Computed values

We ran DFT-r2SCAN on Zr3FeGa3Ge2 (P-62m) and found that its per-atom electron population of the occupied Ga(4p) states is 2.2, its centroid of the occupied Ga 4p PDOS (EF = 0) is -4.27 eV, its per-atom electron population of the occupied Ge(4s) states is 1.2, its centroid of the occupied Ge 4s PDOS (EF = 0) is -9.82 eV, its per-atom electron population of the occupied Ge(4p) states is 3.0 and its centroid of the occupied Ge 4p PDOS (EF = 0) is -3.90 eV. When In3CoTi4 (P4/mmm) is calculated with DFT-r2SCAN, the per-atom electron population of the occupied Ti(3d) states is 2.9, the centroid of the occupied Ti 3d PDOS (EF = 0) is -1.47 eV, the per-atom electron population of the occupied Co(3d) states is 7.7, the centroid of the occupied Co 3d PDOS (EF = 0) is -2.64 eV, the per-atom electron population of the occupied In(5s) states is 1.1 and the centroid of the occupied In 5s PDOS (EF = 0) is -6.31 eV. When Ni2Sc2Ge (C2/c) is calculated with DFT-r2SCAN, the per-atom electron population of the occupied Sc(3d) states is 1.9, the centroid of the occupied Sc 3d PDOS (EF = 0) is -2.16 eV, the per-atom electron population of the occupied Ni(3d) states is 8.9, the centroid of the occupied Ni 3d PDOS (EF = 0) is -2.25 eV, the per-atom electron population of the occupied Ge(4s) states is 1.4 and the centroid of the occupied Ge 4s PDOS (EF = 0) is -9.45 eV. We ran DFT-r2SCAN on PdRuAs (F-43m) and found that its per-atom electron population of the occupied Ru(4d) states is 7.4, its centroid of the occupied Ru 4d PDOS (EF = 0) is -2.13 eV, its per-atom electron population of the occupied Pd(4d) states is 9.1, its centroid of the occupied Pd 4d PDOS (EF = 0) is -3.71 eV, its per-atom electron population of the occupied As(4s) states is 1.5 and its centroid of the occupied As 4s PDOS (EF = 0) is -12.65 eV. We ran DFT-r2SCAN on Ag3PdLa3 (Imm2) and found that its per-atom electron population of the occupied Ag(4d) states is 9.7 and its centroid of the occupied Ag 4d PDOS (EF = 0) is -5.20 eV. We ran DFT-r2SCAN on Sn3RhLa3 (C2/m) and found that its per-atom electron population of the occupied La(5d) states is 2.1, its centroid of the occupied La 5d PDOS (EF = 0) is -1.84 eV, its per-atom electron population of the occupied La(4f) states is 0.1, its centroid of the occupied La 4f PDOS (EF = 0) is -1.43 eV, its per-atom electron population of the occupied Rh(4d) states is 8.4 and its centroid of the occupied Rh 4d PDOS (EF = 0) is -2.12 eV. We ran r²SCAN+U on GaInNiF6 (P312) and found that its per-atom electron population of the occupied Ni(3d) states is 8.1, its centre of gravity of the occupied Ni 3d states with respect to the top of the valence band is -3.18 eV, its per-atom electron population of the occupied In(5s) states is 1.9, its centre of gravity of the occupied In 5s states with respect to the top of the valence band is -0.90 eV, its per-atom electron population of the occupied In(5p) states is 0.3 and its centre of gravity of the occupied In 5p states with respect to the top of the valence band is -4.55 eV. We ran DFT-r2SCAN on CaMg6In4 (P-6m2) and found that its per-atom electron population of the occupied In(5s) states is 1.6, its centroid of the occupied In 5s PDOS (EF = 0) is -5.70 eV, its per-atom electron population of the occupied In(5p) states is 3.4 and its centroid of the occupied In 5p PDOS (EF = 0) is -2.17 eV. When Sn4CuPt2 (R-3m) is calculated with DFT-r2SCAN, the per-atom electron population of the occupied Sn(5p) states is 2.6 and the centroid of the occupied Sn 5p PDOS (EF = 0) is -3.74 eV. We ran DFT-r2SCAN on LiNbRuSn (F-43m) and found that its per-atom electron population of the occupied Nb(4d) states is 4.3, its centre of gravity of the occupied Nb 4d states with respect to the top of the valence band is -2.06 eV, its per-atom electron population of the occupied Ru(4d) states is 7.5, its centre of gravity of the occupied Ru 4d states with respect to the top of the valence band is -2.33 eV, its per-atom electron population of the occupied Sn(5s) states is 1.2 and its centre of gravity of the occupied Sn 5s states with respect to the top of the valence band is -8.27 eV. When C10H10HgI2N4 (P-1) is calculated with r²SCAN+rVV10, the per-atom electron population of the occupied Hg(5d) states is 10, the centre of gravity of the occupied Hg 5d states with respect to the top of the valence band is -5.74 eV, the per-atom electron population of the occupied C(2p) states is 2.7, the centre of gravity of the occupied C 2p states with respect to the top of the valence band is -5.07 eV, the per-atom electron population of the occupied N(2p) states is 3.2 and the centre of gravity of the occupied N 2p states with respect to the top of the valence band is -5.09 eV. We ran DFT-r2SCAN on fergusonite NbHoO4 and found that its per-atom electron population of the occupied Ho(5d) states is 1.1, its centre of gravity of the occupied Ho 5d states with respect to the top of the valence band is -2.94 eV, its per-atom electron population of the occupied Nb(4d) states is 2.6, its centre of gravity of the occupied Nb 4d states with respect to the top of the valence band is -3.45 eV, its per-atom electron population of the occupied O(2p) states is 4.8 and its centre of gravity of the occupied O 2p states with respect to the top of the valence band is -2.15 eV. When AuPd2Mn2 (C2/m) is calculated with DFT-r2SCAN, the per-atom electron population of the occupied Mn(3d) states is 5.4, the centroid of the occupied Mn 3d PDOS (EF = 0) is -3.42 eV, the per-atom electron population of the occupied Pd(4d) states is 9.4, the centroid of the occupied Pd 4d PDOS (EF = 0) is -2.96 eV, the per-atom electron population of the occupied Au(5d) states is 9.7 and the centroid of the occupied Au 5d PDOS (EF = 0) is -5.05 eV. When MoVSb4 (Cm) is calculated with DFT-r2SCAN, the per-atom electron population of the occupied V(3d) states is 4.1, the centroid of the occupied V 3d PDOS (EF = 0) is -1.74 eV, the per-atom electron population of the occupied Mo(4d) states is 5.6, the centroid of the occupied Mo 4d PDOS (EF = 0) is -2.59 eV, the per-atom electron population of the occupied Sb(5s) states is 1.6 and the centroid of the occupied Sb 5s PDOS (EF = 0) is -9.83 eV. When Ta3TiC2As2 (P3m1) is calculated with DFT-r2SCAN, the per-atom electron population of the occupied As(4s) states is 1.5, the centroid of the occupied As 4s PDOS (EF = 0) is -12.16 eV, the per-atom electron population of the occupied As(4p) states is 3.7 and the centroid of the occupied As 4p PDOS (EF = 0) is -4.22 eV. We ran DFT-r2SCAN on Pu2ThC2 (R-3m) and found that its per-atom electron population of the occupied Th(6d) states is 2.3, its per-atom electron population of the occupied Th(5f) states is 0.5, its centroid of the occupied Th 5f PDOS (EF = 0) is -1.93 eV, its per-atom electron population of the occupied Pu(6d) states is 2.1, its per-atom electron population of the occupied Pu(5f) states is 5.2 and its centroid of the occupied Pu 5f PDOS (EF = 0) is -1.26 eV.